{"formula": "Si: the Si(001) surface with 4 O added, structure 82583e", "xc": "PBEsol", "E − E_start [eV]": -1.54}
{"formula": "HfO2: monoclinic HfO2 with 2 Al added, and 2 Hf and 1 O removed, structure 246b14", "xc": "PBEsol", "E − E_start [eV]": -0.79}